First-principles data

Dy3AgGeS7 in P63, Fe on Dy's site | r²SCAN with HSE06 band edges | number of unpaired non-4f electrons (q = +2): 3 | number of unpaired non-4f electrons (q = +1): 4 | number of unpaired non-4f electrons (q = 0): 5 | number of unpaired non-4f electrons (q = -1): 4 | number of unpaired non-4f electrons (q = -2): 3
SrGaTaO5 in C2/c, Pm on Sr's site | r²SCAN with HSE06 band edges (remark: further charges may be stable) | number of unpaired non-4f electrons (q = +1): 0.00 | number of unpaired non-4f electrons (q = 0): 1
Rb3Pr3P4S16 in P-1, interstitial Pr | r²SCAN+rVV10 with HSE06 band edges (remark: further charges may be stable) | number of unpaired non-4f electrons (q = +3): 0.00 | number of unpaired non-4f electrons (q = +1): 0.00 | number of unpaired non-4f electrons (q = 0): 1 | number of unpaired non-4f electrons (q = -1): 0.00 | number of unpaired non-4f electrons (q = -3): 0.00
Ga3AlO6 in R-3, Ho on Ga's site, site 6c at 0 0 0.18 | r²SCAN with HSE06 band edges | number of unpaired non-4f electrons (q = +1): 1 | number of unpaired non-4f electrons (q = 0): 0.00
O3 W1 in P4̄2₁m, no. 113, Ho-for-W substitution (HoW) | r²SCAN with HSE06 band edges (remark: The perfect crystal gains by a distortion that a defect or a carrier set off in another calculation, so it is probably unstable at 0 K, and these numbers are for the undistorted form) | number of unpaired non-4f electrons (q = +1): 0.00 | number of unpaired non-4f electrons (q = 0): 1 | number of unpaired non-4f electrons (q = -1): 0.00 | number of unpaired non-4f electrons (q = -3): 0.00
Mg3 Te4 Zn1 in P4̄3m, no. 215, Ho-for-Zn substitution (HoZn) | r²SCAN+rVV10 with HSE06 band edges | number of unpaired non-4f electrons (q = +1): 0.00 | number of unpaired non-4f electrons (q = 0): 1
double perovskite Sr₂NdTaO₆, Nd antisite on the Sr site (NdSr) | r²SCAN with HSE06 band edges (remark: further charges may be stable) | number of unpaired non-4f electrons (q = +1): 0.00 | number of unpaired non-4f electrons (q = 0): 1
Cu1 S7 Sn1 Tb3 in P6₃, no. 173, Mg-for-Tb substitution (MgTb) | r²SCAN with HSE06 band edges (remark: further charges may be stable) | number of unpaired non-4f electrons (q = 0): 1 | number of unpaired non-4f electrons (q = -1): 0.00
HoCuS2 in Pnma, Zr on Ho's site | r²SCAN with HSE06 band edges (remark: further charges may be stable) | number of unpaired non-4f electrons (q = +1): 0.00 | number of unpaired non-4f electrons (q = 0): 1
cubic AlN in F-43m, Pr atom occupying an Al lattice site | r²SCAN with HSE06 band edges | number of unpaired non-4f electrons (q = +1): 1 | number of unpaired non-4f electrons (q = 0): 0.00